Calculated properties

At the OFR2 level, SrTaO2 (C2/m) (in the CaTaO2 lattice) (remark: doubtful) shows a mean Fermi velocity of 6.389 10⁵ m/s.

At the HSE06 level, BaLa2Ir (R-3m) (-0.5% biaxial strain parallel to (0001)) (remark: doubtful) shows a mean Fermi velocity of 3.542 10⁵ m/s.

According to MS-PBEl, TlAs (P4/nmm) has a mean Fermi velocity of 6.013 10⁵ m/s.

According to AM05, ScZrRuCu (F-43m) (remark: doubtful) has a mean Fermi velocity of 4.102 10⁵ m/s.

According to PBEsol, MgInSnSb (P4mm) (on the lattice of MgInSnBi) has a mean Fermi velocity of 9.082 10⁵ m/s.

According to r2SCAN, Ir2InPb (P4/mmm) (on the lattice of Ir2InGa) (remark: doubtful) has a mean Fermi velocity of 8.322 10⁵ m/s.

At the r2SCAN level, Pd2AgSn (P4/mmm) (remark: doubtful) shows a mean Fermi velocity of 7.026 10⁵ m/s.

At the vdW-DF3-opt2 level, SrPd (R-3m) (remark: doubtful) shows a mean Fermi velocity of 2.531 10⁵ m/s.

According to r2SCAN, BaSrLi (I4mm) (remark: doubtful) has a mean Fermi velocity of 2.851 10⁵ m/s.

According to LDA (VWN)+SOC, RhPdZn2 (P4/mmm) (remark: doubtful) has a mean Fermi velocity of 7.447 10⁵ m/s.

According to HSEsol, Ca2CuIn (P4/mmm) (in the Ca2AgIn lattice) (remark: doubtful) has a mean Fermi velocity of 4.825 10⁵ m/s.

According to PBEsol+D3(BJ), Al3Ge (Pm-3m) (remark: doubtful) has a mean Fermi velocity of 10.03 10⁵ m/s.

According to N12, ordered PdIn0.5Al0.5 (P4/mmm) (remark: doubtful) has a mean Fermi velocity of 8.114 10⁵ m/s.

According to WC, AuPTe (Cm) (under uniaxial strain of +2.4% in the [010] direction, other dimensions fixed) (remark: doubtful) has a mean Fermi velocity of 6.557 10⁵ m/s.

According to r2SCAN, VHg (P21/m) has a mean Fermi velocity of 3.177 10⁵ m/s.

At the HSE06 level, AgCu (P4/mmm) (remark: doubtful) shows a mean Fermi velocity of 15.22 10⁵ m/s.

According to PBEsol, AuZn2Ga (R3m) (remark: doubtful) has a mean Fermi velocity of 11.62 10⁵ m/s.

At the AM05 level, RuPtRhAl (F-43m) shows a mean Fermi velocity of 2.077 10⁵ m/s.

At the PBEsol level, L12 Pd3Ag (-0.75% biaxial strain parallel to (001)) (remark: doubtful) shows a mean Fermi velocity of 3.127 10⁵ m/s.